First-principles data

- C16H14Br2N2 (space group P21/c, #14): r2SCAN+rVV10 shifted to the HSE06 gap direct absorption edge (α = 1 μm⁻¹) 4.11 eV, computed absorption onset relative to the band gap 0.06 eV, direct absorption edge (α = 10 μm⁻¹) 4.25 eV, direct optical absorption coefficient α at λ = 589 nm 0.00 per μm, maximum theoretical PV efficiency for a 0.5-micrometer-thick absorber (direct absorption only) 0.0 %
- potassium tungstate (space group C2/m, #12): r2SCAN shifted to the HSE06 gap direct absorption edge (α = 1 μm⁻¹) 6.68 eV, computed absorption onset relative to the band gap 0.48 eV, direct absorption edge (α = 10 μm⁻¹) 6.81 eV, direct optical absorption coefficient α at λ = 589 nm 0.00 per μm, maximum theoretical PV efficiency for a 0.5-micrometer-thick absorber (direct absorption only) 0.0 %
- C10H10Br2CdN2S2 (space group Fdd2, #43): r2SCAN+rVV10 shifted to the HSE06 gap direct absorption edge (α = 1 μm⁻¹) 3.62 eV, computed absorption onset relative to the band gap 0.07 eV, direct absorption edge (α = 10 μm⁻¹) 3.70 eV, direct optical absorption coefficient α at λ = 589 nm 0.00 per μm, maximum theoretical PV efficiency for a 0.5-micrometer-thick absorber (direct absorption only) 0.8 %
- calcium selenite (space group P21, #4): r2SCAN shifted to the HSE06 gap direct absorption edge (α = 1 μm⁻¹) 5.76 eV, computed absorption onset relative to the band gap 0.23 eV, direct absorption edge (α = 10 μm⁻¹) 6.16 eV, direct optical absorption coefficient α at λ = 589 nm 0.00 per μm, maximum theoretical PV efficiency for a 0.5-micrometer-thick absorber (direct absorption only) 0.0 %
- C7H3Br2NO (space group P-1, #2): r2SCAN+rVV10 shifted to the HSE06 gap direct absorption edge (α = 1 μm⁻¹) 4.34 eV, computed absorption onset relative to the band gap 0.05 eV, direct absorption edge (α = 10 μm⁻¹) 4.38 eV, direct optical absorption coefficient α at λ = 589 nm 0.00 per μm, maximum theoretical PV efficiency for a 0.5-micrometer-thick absorber (direct absorption only) 0.0 %
- Fe4GeO8 (space group C2/m, #12): r2SCAN+U shifted to the HSE06 gap direct absorption edge (α = 1 μm⁻¹) 3.64 eV, computed absorption onset relative to the band gap 0.10 eV, direct absorption edge (α = 10 μm⁻¹) 3.85 eV, direct optical absorption coefficient α at λ = 589 nm 0.00 per μm, maximum theoretical PV efficiency for a 0.5-micrometer-thick absorber (direct absorption only) 0.7 %
- tristrontium uranate (space group P21/c, #14): r2SCAN shifted to the HSE06 gap+SOC direct absorption edge (α = 1 μm⁻¹) 4.01 eV, computed absorption onset relative to the band gap 0.18 eV, direct absorption edge (α = 10 μm⁻¹) 5.45 eV, direct optical absorption coefficient α at λ = 589 nm 0.00 per μm, maximum theoretical PV efficiency for a 0.5-micrometer-thick absorber (direct absorption only) 0.0 %
- CeYO2I2 (space group P4mm): r2SCAN+rVV10 shifted to the HSE06 gap direct absorption edge (α = 1 μm⁻¹) 3.77 eV, computed absorption onset relative to the band gap 0.24 eV, direct absorption edge (α = 10 μm⁻¹) 6.40 eV, direct optical absorption coefficient α at λ = 589 nm 0.00 per μm, maximum theoretical PV efficiency for a 0.5-micrometer-thick absorber (direct absorption only) 0.2 %